Simulation summary

* wolframite-type magnesium wolframate (P2/c), O self-interstitial: r²SCAN with HSE06 band edges 300 K emission peak width (FWHM) for capture of a VBM hole by the -2 charge state 0.72 eV
* Ba1 Cl8 Ga2 Hg1 (R-3): r²SCAN+rVV10 electron eff. mass (ab plane) 0.90 m_0, conduction-band effective mass along c 1.3 m_0
* Ca2 Cu4 Si3 Zn1 (P-4m2): r2SCAN Ca 3d contribution to N(EF) in states per eV per Ca atom 0.46, Cu 3d contribution to N(EF) in states per eV per Cu atom 0.12, Zn 3d contribution to N(EF) in states per eV per Zn atom 0.009, Si 3p contribution to N(EF) in states per eV per Si atom 0.48
* tetrachloroplumbane (I-42m): LDA (remark: without LO-TO splitting) highest phonon wavenumber at q = 0 (without LO–TO splitting) 331 cm⁻¹
* Mg2 P2 Zn1 (P3m1): ensemble Monte Carlo (on r²SCAN's valleys corrected by HSE06) (remark: with couplings borrowed from higher states) drop in electron drift velocity from its peak to its value at twice the peak field 20 %, maximum of the electron velocity–field curve 1.23 10⁷ cm/s, field E at which electron vd reaches 90% of v_max 90 kV/cm, Monte Carlo electron mobility along the field 210 cm² V⁻¹ s⁻¹, ensemble-averaged electron energy at a field strength of 100 kV/cm 0.117 eV, electron ⟨v⟩ over the first 50 nm travelled at F = 100 kV/cm 1.15 10⁷ cm/s
* amorphous 80TeO2·20WO3: r²SCAN+rVV10 (remark: a learned potential made the glass) harmonic vibrational heat capacity per unit mass at 500 K 0.410 kJ/(kg K), harmonic vibrational heat capacity per unit mass at 600 K 0.423 kJ/(kg K)
* Pt5 Ti2 V1 (Ibam): r2SCAN formation energy from the elements -0.9 eV per atom
* zinc-blende ZnPo: r²SCAN+rVV10 E_above_hull 0.0 meV/atom, cohesive energy 2.34 eV per atom, volumetric mass density 7.33 g/cm³, DFT+SOC formation energy -0.175 eV per atom; vs experimental value: density = 7.2 g/cm³ (sphalerite)